Computed values

Within HSE06 hybrid DFT, tetragonal Pd2Pt3 [I4/mmm] is found to have a calculated band gap of 0.00 eV.

Within DFT (PBEsol), hexagonal Ti3C2Ge [P63/mmc] (-0.8% (0001) biaxial strain) is found to have a calculated band gap of 0.00 eV. When unstrained Ti3C2Ge (MAX phase, P63/mmc) is measured, the band gap is 0 eV (a metal, no gap).

Within HSE06 hybrid DFT, monoclinic CsLiSnO3 [P21/m] is found to have a calculated band gap of 4.10 eV.

orthorhombic Sc4PtGeO [Cmcm] was studied in r2SCAN meta-GGA, where its calculated band gap equals 0.00 eV.

Within DD-RSH-CAM, trigonal ScAl3N4 [P3m1] (-0.5% (0001) biaxial strain) is found to have a calculated band gap of 5.01 eV.

Within HSE06 hybrid DFT, Al8As3Sb5 [R3m] (at 8 GPa) is found to have a calculated band gap of 1.01 eV.

Within HSE06 hybrid DFT, tetragonal CrMoO4F [P4/nmm] is found to have a calculated band gap of 3.87 eV.

Ruddlesden–Popper NaLaTiO4 was studied in HSE06 hybrid DFT, where its calculated band gap equals 4.25 eV.

Ba2CeBe2As4 [C2/m] was studied in HSE06 hybrid DFT, where its calculated band gap equals 0.91 eV.

Within HSE06 hybrid DFT, monoclinic SiC3 [C2/m] is found to have a calculated band gap of 0.70 eV.

monoclinic Ni3Ir2PtCu9 [Cm] was studied in HSE06 hybrid DFT, where its calculated band gap equals 0.00 eV.

Within HSE06+D3, ZrS2Br2 [C2/m] (-1% biaxial strain in the (001) plane) is found to have a calculated band gap of 2.41 eV.